Calculations on 119Sn Mössbauer spectroscopy of Ta-Nb-Sn compound TaNb12Sn3 (Pmmm) with r2SCAN yield a mean IS (vs. CaSnO3 or SnO2) of 1.42 mm/s.

With r2SCAN, we obtain for 119Sn Mössbauer spectroscopy of Sr-Co-Sn compound SrCoSn2 (Cmcm) a mean IS (vs. CaSnO3 or SnO2) of 1.93 mm/s.

With r2SCAN, we obtain for 119Sn Mössbauer spectroscopy of Ce-Ni-Sn compound CeNiSn3 (Cmmm) a mean IS (vs. CaSnO3 or SnO2) of 1.88 mm/s.

Calculations on 119Sn Mössbauer spectroscopy of La-Rh-Au-Sn compound La2RhAu3Sn4 (P-4m2) with r2SCAN yield a mean IS (vs. CaSnO3 or SnO2) of 1.85 mm/s.

With r2SCAN, we obtain for the 119Sn Mössbauer spectrum of LaPtSn2 (Cmcm) a mean IS (vs. CaSnO3 or SnO2) of 1.87 mm/s.

Calculations on the 119Sn Mössbauer spectrum of LaNiSn2 (Cmcm) with r2SCAN yield a mean IS (vs. CaSnO3 or SnO2) of 1.80 mm/s.

With r2SCAN, we obtain for 119Sn Mössbauer spectroscopy of Sc-Co-Sn compound Sc3CoSn3 (C2/m) a mean IS (vs. CaSnO3 or SnO2) of 1.81 mm/s.

With r2SCAN, we obtain for 119Sn Mössbauer spectroscopy of La-Ag-Sn compound La3AgSn3 (C2/m) a mean IS (vs. CaSnO3 or SnO2) of 1.91 mm/s.

Calculations on 119Sn Mössbauer spectroscopy of Sr-Sn compound Sr3Sn13 (Amm2) with r2SCAN yield a mean IS (vs. CaSnO3 or SnO2) of 2.61 mm/s.

Calculations on the 119Sn Mössbauer spectrum of La3Fe2Sn7 (Cmmm) with r2SCAN yield a mean IS (vs. CaSnO3 or SnO2) of 2.09 mm/s.

With r2SCAN, we obtain for the 119Sn Mössbauer spectrum of CaRu4Sn6 (I-42m) a mean IS (vs. CaSnO3 or SnO2) of 1.93 mm/s.

With r²SCAN+rVV10, we obtain for 119Sn Mössbauer spectroscopy of In-Sn-Bi compound InSn3Bi (Pnma) a mean IS (vs. CaSnO3 or SnO2) of 2.77 mm/s.